Calculated properties

Crystal, Space group, Theory, Result
MnSb2H4F16, P-1, r2SCAN+U+rVV10, principal component of the electric field gradient at the manganese site -2.26 ×10²¹ V/m²; η of the EFG at Mn 0.09; magnitude of the Mn quadrupole coupling constant 18.0 MHz; Mn NQR frequency ν_NQR (highest line) 5.40 MHz; principal component of the electric field gradient at the antimony site -9.98 ×10²¹ V/m²; η of the EFG at Sb 0.64
BiAlAu2, R-3m, r²SCAN, principal component of the electric field gradient at the aluminum site 4.21 ×10²¹ V/m²; η of the EFG at Al 0.00; magnitude of the Al quadrupole coupling constant 14.9 MHz; Al NQR frequency ν_NQR (highest line) 4.48 MHz; principal component of the electric field gradient at the bismuth site 27.9 ×10²¹ V/m²; η of the EFG at Bi 0.00
PdMgAs, P4/nmm, r²SCAN, principal component of the electric field gradient at the magnesium site -1.03 ×10²¹ V/m²; η of the EFG at Mg 0.00; magnitude of the Mg quadrupole coupling constant 4.97 MHz; Mg NQR frequency ν_NQR (highest line) 1.49 MHz; principal component of the electric field gradient at the arsenic site -7.51 ×10²¹ V/m²; η of the EFG at As 0.00
Ni2AsP, P21/c, r²SCAN, principal component of the electric field gradient at the arsenic site 14.4 ×10²¹ V/m²; η of the EFG at As 0.35; magnitude of the As quadrupole coupling constant 108 MHz; As NQR frequency ν_NQR (highest line) 55.1 MHz; principal component of the electric field gradient at the phosphorus site 6.03 ×10²¹ V/m²; η of the EFG at P 0.54
Al4AgLa2Si3, P-4m2, r²SCAN, principal component of the electric field gradient at the lanthanum site -3.65 ×10²¹ V/m²; η of the EFG at La 0.23; magnitude of the La quadrupole coupling constant 18.2 MHz; La NQR frequency ν_NQR (highest line) 3.88 MHz; principal component of the electric field gradient at the silver site -8.91 ×10²¹ V/m²; η of the EFG at Ag 0.00
BiEu2SrNa3Sb2, Amm2, r2SCAN+rVV10, principal component of the electric field gradient at the strontium site 5.07 ×10²¹ V/m²; η of the EFG at Sr 0.21; magnitude of the Sr quadrupole coupling constant 37.4 MHz; Sr NQR frequency ν_NQR (highest line) 6.20 MHz; principal component of the electric field gradient at the europium site 10.7 ×10²¹ V/m²; η of the EFG at Eu 0.05
MoHoO4F, P2_1/c, r²SCAN, principal component of the electric field gradient at the molybdenum site 5.70 ×10²¹ V/m²; η of the EFG at Mo 0.76; magnitude of the Mo quadrupole coupling constant 3.03 MHz; Mo NQR frequency ν_NQR (highest line) 0.835 MHz; principal component of the electric field gradient at the fluorine site -2.78 ×10²¹ V/m²; η of the EFG at F 0.73
Cu15Pd2Y2, R-3m, r²SCAN, principal component of the electric field gradient at the palladium site 6.35 ×10²¹ V/m²; η of the EFG at Pd 0.00; magnitude of the Pd quadrupole coupling constant 101 MHz; Pd NQR frequency ν_NQR (highest line) 30.4 MHz
Pb3Mn5V2O16, P-3m1, r2SCAN+U, principal component of the electric field gradient at the vanadium site 0.31 ×10²¹ V/m²; η of the EFG at V 0.00; magnitude of the V quadrupole coupling constant 0.394 MHz; V NQR frequency ν_NQR (highest line) 0.084 MHz
Th6Mn23-type Fe23Zr6, Fm-3m, r²SCAN, principal component of the electric field gradient at the zirconium site 6.84 ×10²¹ V/m²; η of the EFG at Zr 0.00; magnitude of the Zr quadrupole coupling constant 29.1 MHz; Zr NQR frequency ν_NQR (highest line) 8.73 MHz
InCo2La, Pmma, r²SCAN, principal component of the electric field gradient at the lanthanum site 5.45 ×10²¹ V/m²; η of the EFG at La 0.26; magnitude of the La quadrupole coupling constant 27.1 MHz; La NQR frequency ν_NQR (highest line) 5.78 MHz; principal component of the electric field gradient at the indium site -4.02 ×10²¹ V/m²; η of the EFG at In 0.16
Al3Pd2U, P6/mmm, r²SCAN, principal component of the electric field gradient at the palladium site -2.20 ×10²¹ V/m²; η of the EFG at Pd 0.00; magnitude of the Pd quadrupole coupling constant 35.1 MHz; Pd NQR frequency ν_NQR (highest line) 10.5 MHz; principal component of the electric field gradient at the aluminum site -1.82 ×10²¹ V/m²; η of the EFG at Al 0.10